Calculated properties

Q: What does HSE06 hybrid DFT give for tetragonal InO2Tl (I-42d)?
A: The computed electronic band gap is 2.90 eV.